First-principles data

According to DFT-r2SCAN, Ta2AuGa (Cmm2) has a density of 15.27 g/cm³, a mean distance to the nearest neighbour of 2.791 Å, a lattice constant a of 3.750 Å, a lattice constant b of 4.286 Å, a lattice constant c of 8.504 Å and a mean distance from the Ga site to its 12 nearest neighbours of 2.860 Å. According to r2SCAN+U, Nb1 O4 W1 (No. 109) has a density of 7.85 g/cm³ and an energy above competing phases of 53 meV/atom. At the r2SCAN+rVV10 level, a-Ge21In19Te60 (remark: a learned potential made the glass) shows a density of 5.613 g/cm³, a Young's modulus of 25.367 GPa, a mean coordination of 3.063, a mean bond length of 2.803 Å and a formation energy of -0.122 eV/atom. According to DFT-r2SCAN, CaBi2S3O (Cm) has a density of 5.402 g/cm³, a mean distance to the nearest neighbour of 2.494 Å, a lattice constant a of 13.53 Å, a lattice constant b of 3.956 Å, a lattice constant c of 6.930 Å and a β of the conventional cell of 109.0 °. According to DFT-r2SCAN, B13Co87 amorphous alloy (remark: a learned potential made the glass) has a density of 8.586 g/cm³, a mean coordination of 12.355, a mean bond length of 2.438 Å and a formation energy of 0.066 eV/atom. According to DFT-r2SCAN, Al2 Ca1 S4 (No. 87) has a density of 2.206 g/cm³, a mean distance to the nearest neighbour of 2.341 Å, a lattice constant a of 7.506 Å, a lattice constant c of 5.939 Å and a mean distance from the Al site to its 4 nearest neighbours of 2.262 Å. According to DFT-r2SCAN, Ba4 Bi4 Cu1 In1 (No. 47) has a density of 7.01 g/cm³, an energy above competing phases of 192 meV/atom, a cohesive energy of 3.08 eV/atom and a states at Fermi level of 0.42 per eV per atom. According to DFT-r2SCAN, Ba2SeO5 (I4mm) has a density of 5.25 g/cm³, an energy above competing phases of 28 meV/atom and a cohesive energy of 4.67 eV/atom. According to DFT-r2SCAN, HfTi3Ru4 (Im-3m) has a density of 10.01 g/cm³, an energy above competing phases of 33 meV/atom, a cohesive energy of 6.51 eV/atom and a states at Fermi level of 0.23 per eV per atom. According to r2SCAN+rVV10, a-Ge28In8Se5Te59 (remark: a learned potential made the glass) has a density of 5.464 g/cm³, a Young's modulus of 23.551 GPa, a mean coordination of 2.883, a mean bond length of 2.714 Å and a formation energy of -0.036 eV/atom. At the DFT-r2SCAN level, Mg2HfTiO6 (R3) shows a density of 5.71 g/cm³, an energy above competing phases of 35 meV/atom and a cohesive energy of 6.48 eV/atom. At the r2SCAN+rVV10 level, a-Si0.43Y0.26Zr0.24B0.07O1.835 (remark: a learned potential made the glass) shows a density of 3.93 g/cm³. At the DFT-r2SCAN level, Cd2 Zn1 (No. 136) (NSP calculation) shows a density of 6.74 g/cm³, a cohesive energy of 1.00 eV/atom and a states at Fermi level of 0.363 per eV per atom. According to DFT-r2SCAN, Ir1 Mg1 O6 Sr2 (No. 87) has a density of 6.62 g/cm³, an energy above competing phases of -73 meV/atom and a cohesive energy of 5.27 eV/atom. According to r2SCAN+rVV10, amorphous Hf31Al29Ti26Ta14 oxide (remark: a learned potential made the glass) has a density of 6.377 g/cm³, a Young's modulus of 144.681 GPa, a mean coordination of the cations of 5.644, a mean bond length of 1.974 Å and a formation energy of -3.367 eV/atom. At the r2SCAN+rVV10 level, 2H-CdI2 shows a density of 5.604 g/cm³, a mean distance to the nearest neighbour of 3.002 Å, a lattice constant a of 4.257 Å, a lattice constant c of 6.915 Å and a mean distance from the Cd site to its 6 nearest neighbours of 3.002 Å. As measured, it has a density of 5.67 g/cm³ (α (C6)) and a = 4.24, c = 6.855 Å. At the DFT-r2SCAN level, Al1 O4 P1 (No. 215) shows a density of 3.62 g/cm³, an energy above competing phases of 267 meV/atom and a cohesive energy of 5.65 eV/atom. Measurements on Al1 O4 P1 (rhombohedral) find a density of 2.56 g/cm³ (298 K). According to r2SCAN+rVV10, a-Se63Si5Te32 (remark: a learned potential made the glass) has a density of 4.74 g/cm³. According to r2SCAN+rVV10, Pr2B4O8ICl (P1) has a density of 4.47 g/cm³ and an energy above competing phases of 39 meV/atom. At the DFT-r2SCAN level, As4 Os1 (No. 12) shows a density of 8.28 g/cm³, an energy above competing phases of 43 meV/atom and a cohesive energy of 4.05 eV/atom. At the DFT-PBEsol level, Ag8 Ba2 Hg1 Zn1 (No. 187) shows a density of 8.863 g/cm³, a mean distance to the nearest neighbour of 2.865 Å, a lattice constant a of 5.834 Å, a lattice constant c of 8.920 Å and a mean distance from the Ba site to its 18 nearest neighbours of 3.571 Å. According to OFR2, NiPd4Au6 (C2/m) has a density of 16.08 g/cm³ and a states at Fermi level of 0.48 per eV per atom. At the DFT-r2SCAN level, C1 Mg1 Sc1 Sn1 Ti1 (No. 47) shows a density of 4.890 g/cm³, a mean distance to the nearest neighbour of 2.353 Å, a mean distance from Sc to its 2 nearest neighbours of 2.257 Å and a mean distance from Ti to its 2 nearest neighbours of 2.138 Å. According to r2SCAN+rVV10, a-B0.41Zn0.3Si0.29O1.495 (remark: a learned potential made the glass) has a density of 2.987 g/cm³, a Young's modulus of 52.387 GPa, a mean coordination of the cations of 3.689, a mean bond length of 1.660 Å and a formation energy of -2.428 eV/atom.